Computed values

NaClO2·3H2O in P-1
functional: r2SCAN+rVV10
first-neighbor distance r(H–O): 0.97 angstrom
first-neighbor distance r(Cl–O): 1.57 angstrom
first-neighbor distance r(Na–O): 2.33 angstrom

KMo2(P2O7)2 in P-1
functional: r2SCAN+U
first-neighbor distance r(P–O): 1.49 angstrom
first-neighbor distance r(Mo–O): 1.99 angstrom
first-neighbor distance r(K–O): 2.61 angstrom

MgAu3 intermetallic in Cmcm
functional: r2SCAN
Au–Au nearest-neighbor distance: 2.85 angstrom
first-neighbor distance r(Mg–Au): 2.86 angstrom

Y2Pd3AuAl4 intermetallic in P-4m2
functional: r2SCAN
first-neighbor distance r(Pd–Al): 2.42 angstrom
first-neighbor distance r(Au–Al): 2.53 angstrom
first-neighbor distance r(Y–Pd): 3.25 angstrom

SrPd2Bi2 in P4/nmm
functional: r2SCAN+rVV10
first-neighbor distance r(Pd–Bi): 2.68 angstrom
first-neighbor distance r(Sr–Pd): 3.52 angstrom

Li9V5Si2O16 in P-1
functional: r2SCAN+U
first-neighbor distance r(Si–O): 1.79 angstrom
first-neighbor distance r(V–O): 1.93 angstrom
first-neighbor distance r(Li–O): 2.01 angstrom

tantalum aluminum carbide (Ta3Al2C) in P4_132
functional: r2SCAN
first-neighbor distance r(Ta–C): 2.21 angstrom
Al–Al nearest-neighbor distance: 2.61 angstrom

PbCu4(SeO3)4Br2 in C2/c
functional: r2SCAN+U
first-neighbor distance r(Se–O): 1.68 angstrom
first-neighbor distance r(Cu–O): 1.92 angstrom
first-neighbor distance r(Pb–O): 2.61 angstrom
first-neighbor distance r(Cu–Br): 2.94 angstrom

rubidium calcium manganese bromide (Rb3CaMn2Br9) in P-3m1
functional: r2SCAN+U+rVV10
first-neighbor distance r(Mn–Br): 2.65 angstrom
first-neighbor distance r(Ca–Br): 2.81 angstrom
first-neighbor distance r(Rb–Br): 3.79 angstrom

Sc5RhAg4 in P4/mmm
functional: r2SCAN
first-neighbor distance r(Sc–Rh): 2.82 angstrom
first-neighbor distance r(Sc–Ag): 2.93 angstrom

cesium holmium antimonide (Cs3HoSb2) in Ibam
functional: r2SCAN+rVV10
first-neighbor distance r(Ho–Sb): 3.02 angstrom
first-neighbor distance r(Cs–Sb): 3.80 angstrom

Ba2Sn3Bi4 intermetallic in P-1
functional: r2SCAN+rVV10
Sn–Sn nearest-neighbor distance: 2.88 angstrom
first-neighbor distance r(Sn–Bi): 2.98 angstrom
first-neighbor distance r(Ba–Bi): 3.63 angstrom

KLi2PS4 in I-42m
functional: r2SCAN
first-neighbor distance r(P–S): 2.05 angstrom
first-neighbor distance r(Li–S): 2.53 angstrom
first-neighbor distance r(K–S): 3.14 angstrom

SmAuSn intermetallic in P6_3mc
functional: r2SCAN
first-neighbor distance r(Au–Sn): 2.82 angstrom
first-neighbor distance r(Sm–Au): 3.03 angstrom

MnCo3 intermetallic in Pmmn
functional: r2SCAN
Co–Co nearest-neighbor distance: 2.31 angstrom
first-neighbor distance r(Mn–Co): 2.42 angstrom

SrPd2Sn3 intermetallic in C2/m
functional: r2SCAN
first-neighbor distance r(Pd–Sn): 2.68 angstrom
first-neighbor distance r(Sr–Pd): 3.30 angstrom
first-neighbor distance r(Sr–Sn): 3.37 angstrom

MgHfPdAu intermetallic in F-43m
functional: r2SCAN
first-neighbor distance r(Hf–Pd): 2.84 angstrom
first-neighbor distance r(Mg–Au): 2.84 angstrom
first-neighbor distance r(Mg–Pd): 2.84 angstrom

InHf2Te4 in P2/m
functional: r2SCAN+rVV10
first-neighbor distance r(Hf–Te): 2.88 angstrom
first-neighbor distance r(In–Te): 3.24 angstrom

Pd3Au5 intermetallic in Cmmm
functional: r2SCAN
first-neighbor distance r(Pd–Au): 2.81 angstrom
Au–Au nearest-neighbor distance: 2.85 angstrom

lutetium copper oxide (Lu2Cu2O5) in Pna2_1
functional: r2SCAN
first-neighbor distance r(Cu–O): 1.92 angstrom
first-neighbor distance r(Lu–O): 2.17 angstrom

NpBr3·6H2O in P2/c
functional: r2SCAN+rVV10
first-neighbor distance r(O–H): 0.97 angstrom
first-neighbor distance r(H–Br): 2.27 angstrom
first-neighbor distance r(Np–O): 2.46 angstrom

Sr2IrSn6 intermetallic in Amm2
functional: r2SCAN
first-neighbor distance r(Ir–Sn): 2.60 angstrom
Sn–Sn nearest-neighbor distance: 2.84 angstrom
first-neighbor distance r(Sr–Sn): 3.43 angstrom

C6H12CuN2O8 in Fdd2
functional: r2SCAN+rVV10
first-neighbor distance r(N–H): 1.03 angstrom
first-neighbor distance r(H–C): 1.09 angstrom
first-neighbor distance r(C–O): 1.25 angstrom
first-neighbor distance r(Cu–O): 1.94 angstrom

thallium scandium indium fluoride (Tl2ScInF6) in R-3
functional: r2SCAN
first-neighbor distance r(Sc–F): 2.02 angstrom
first-neighbor distance r(In–F): 2.68 angstrom
first-neighbor distance r(Tl–F): 2.78 angstrom

Zr6Co2Ag intermetallic in Immm
functional: r2SCAN
Co–Co nearest-neighbor distance: 2.51 angstrom
first-neighbor distance r(Zr–Co): 2.53 angstrom
first-neighbor distance r(Zr–Ag): 2.85 angstrom

magnesium manganese scandium sulfide (MgMnSc4S8) in R3m
functional: r2SCAN
first-neighbor distance r(Mg–S): 2.44 angstrom
first-neighbor distance r(Sc–S): 2.45 angstrom
first-neighbor distance r(Mn–S): 2.56 angstrom

gold tin telluride (AuSn3Te2) in I4/mmm
functional: r2SCAN+rVV10
first-neighbor distance r(Au–Sn): 2.76 angstrom
first-neighbor distance r(Sn–Te): 3.06 angstrom

barium magnesium silicide (BaMg3Si2) in C2/m
functional: r2SCAN
first-neighbor distance r(Mg–Si): 2.67 angstrom
first-neighbor distance r(Ba–Si): 3.42 angstrom

YMg2Sn3 in Cmmm
functional: r2SCAN
first-neighbor distance r(Mg–Sn): 3.13 angstrom
first-neighbor distance r(Y–Sn): 3.19 angstrom

Li3Cu2O4 in C2/m
functional: r2SCAN
first-neighbor distance r(Cu–O): 1.88 angstrom
first-neighbor distance r(Li–O): 1.88 angstrom

LaCuOSe in P4/nmm
functional: r2SCAN
first-neighbor distance r(La–O): 2.38 angstrom
first-neighbor distance r(Cu–Se): 2.51 angstrom

CaYNi2Al4 intermetallic in Amm2
functional: r2SCAN
first-neighbor distance r(Ni–Al): 2.43 angstrom
first-neighbor distance r(Ca–Ni): 2.80 angstrom
first-neighbor distance r(Y–Ni): 2.82 angstrom